DFT results

W2LaGe2C (#123) | r2SCAN meta-GGA | Ge 4s orbital occupancy per atom: 1.3 | mean energy of the filled germanium 4s states measured from the Fermi level: -9.60 eV | Ge 4p orbital occupancy per atom: 2.8 | mean energy of the filled germanium 4p states measured from the Fermi level: -3.67 eV | C 2p orbital occupancy per atom: 3.2 | mean energy of the filled carbon 2p states measured from the Fermi level: -4.52 eV
Cu4MgLa2Si3 (#115) | r2SCAN meta-GGA | Si 3p orbital occupancy per atom: 3.4 | mean energy of the filled silicon 3p states measured from the Fermi level: -2.80 eV
AgZr6As2 (#189) | r2SCAN meta-GGA | As 4p orbital occupancy per atom: 3.8 | mean energy of the filled arsenic 4p states measured from the Fermi level: -3.80 eV
Ag3MnO4 (C2/c) | r2SCAN+U | Ag 4d orbital occupancy per atom: 9.8 | Ag 4d-band center vs. VBM (occupied states): -3.21 eV | Mn 3d orbital occupancy per atom: 4.8 | Mn 3d-band center vs. VBM (occupied states): -5.11 eV | O 2p orbital occupancy per atom: 4.9 | O 2p-band center vs. VBM (occupied states): -4.47 eV
C17H11Cl3N2O3 (#2) | r2SCAN+rVV10 | N 2p orbital occupancy per atom: 3.3 | N 2p-band center vs. VBM (occupied states): -4.85 eV | Cl 3p orbital occupancy per atom: 5.1 | Cl 3p-band center vs. VBM (occupied states): -3.14 eV
NbMnNi2 (P4/mmm) | r2SCAN meta-GGA | Nb 4d orbital occupancy per atom: 4.5 | mean energy of the filled niobium 4d states measured from the Fermi level: -3.11 eV | Mn 3d orbital occupancy per atom: 5.8 | mean energy of the filled manganese 3d states measured from the Fermi level: -2.56 eV | Ni 3d orbital occupancy per atom: 8.8 | mean energy of the filled nickel 3d states measured from the Fermi level: -2.37 eV
HfInCuS3 (#63) | r2SCAN meta-GGA | S 3p orbital occupancy per atom: 4.7 | S 3p-band center vs. VBM (occupied states): -3.59 eV
Ag5Cu2 (#139) | r2SCAN meta-GGA | Cu 3d orbital occupancy per atom: 9.8 | mean energy of the filled copper 3d states measured from the Fermi level: -2.79 eV | Ag 4d orbital occupancy per atom: 9.9 | mean energy of the filled silver 4d states measured from the Fermi level: -4.84 eV
BiSn2In (#123) | r2SCAN+rVV10 | In 5s orbital occupancy per atom: 1.4 | mean energy of the filled indium 5s states measured from the Fermi level: -4.57 eV | In 5p orbital occupancy per atom: 1.7 | mean energy of the filled indium 5p states measured from the Fermi level: -4.18 eV | Sn 5s orbital occupancy per atom: 1.7 | mean energy of the filled tin 5s states measured from the Fermi level: -6.56 eV
Hg4BiS2Cl5 (#4) | r2SCAN+rVV10 | Bi 6s orbital occupancy per atom: 2.0 | Bi 6s-band center vs. VBM (occupied states): -9.17 eV | Bi 6p orbital occupancy per atom: 1.8 | Hg 5d orbital occupancy per atom: 9.9 | Hg 5d-band center vs. VBM (occupied states): -5.49 eV | S 3p orbital occupancy per atom: 4.8
Ga5Ir4Ni (#123) | r2SCAN meta-GGA | Ga 4p orbital occupancy per atom: 2.2 | mean energy of the filled gallium 4p states measured from the Fermi level: -5.44 eV
Hf4Ga2CN (P-3m1) | r2SCAN meta-GGA | Hf 5d orbital occupancy per atom: 2.8 | mean energy of the filled hafnium 5d states measured from the Fermi level: -3.03 eV | Ga 4s orbital occupancy per atom: 1.2 | mean energy of the filled gallium 4s states measured from the Fermi level: -6.26 eV | Ga 4p orbital occupancy per atom: 2.2 | mean energy of the filled gallium 4p states measured from the Fermi level: -2.56 eV